PET-OMAD-S (machine-learned potential) predicts that AlGaMgO4 (Imma, orthorhombic) has a cell volume (28 atoms) of 279.8 Å³.
HSE06+D3 gives SrLi4Sb2 (R-3m, rhombohedral) a unit cell volume (hexagonal axes) of 443.3 Å³, a number of formula units Z of 3 and a volume per atom of 21.11 Å³.
DFT-PBEsol gives GaCuDy2 (P4/mmm, tetragonal) (remark: not the ground state) a unit cell volume of 84.07 Å³, a number of formula units Z of 1 and a volume per atom of 21.02 Å³.
r2SCAN+rVV10 gives CuAu2TiSe4 (P-3) a unit cell volume of 602.2 Å³ and a number of atoms in the cell of 24.
MACE-MPA-0 (machine-learned potential) gives Zr4P3O (Cmmm, orthorhombic) a cell volume V (16 atoms) of 269.5 Å³.
rev-vdW-DF2 predicts that PdIBr (P21/c, monoclinic) has a cell volume of 343.9 Å³, a number of formula units Z of 4 and a volume per atom of 28.66 Å³.
PET-OMat-S (machine-learned potential) gives TaMo2Ni (R-3m) a unit cell volume (hexagonal axes, 12 atoms) of 186.1 Å³ and a volume per atom of 15.51 Å³.
r2SCAN+rVV10 gives Bi4Pb7Se13 (C2/m, monoclinic) a unit cell volume (48 atoms) of 1398 Å³.
DFT-r2SCAN gives OsNaB2O6 (P21, monoclinic) a volume of the unit cell (Z = 2) of 233.8 Å³.
PET-MAD-S 1.6 (machine-learned potential) gives orthorhombic MgSiN2 a cell volume V (16 atoms) of 169.8 Å³ and a volume per atom of 10.61 Å³.
DFT-PBEsol predicts that ZnTaTi2 (P4/mmm, tetragonal) has a unit cell volume (Z = 1) of 64.15 Å³.
DFT-PBEsol predicts that Au5Ba (P6/mmm, hexagonal) has a unit-cell volume (Z = 1) of 134.2 Å³ and a volume per atom of 22.36 Å³.
r2SCAN+D4 gives CuC4N2H4Cl2 (C2/m, monoclinic) a conventional cell volume of 295.6 Å³, a number of atoms in the cell of 26 and a volume per atom of 11.37 Å³.
DFT-r2SCAN predicts that Be3B6C2 (R-3c, rhombohedral) has a cell volume V (hexagonal axes) of 520.1 Å³ and a number of atoms in the cell of 66.
PET-MAD-S 1.6 (machine-learned potential) gives CdTe a unit-cell volume of 281.5 Å³, a number of atoms in the cell of 8 and a volume per atom of 35.19 Å³.
DFT-r2SCAN gives CaCu5-type Fe5Y (P6/mmm, hexagonal) a unit cell volume (6 atoms) of 89.94 Å³.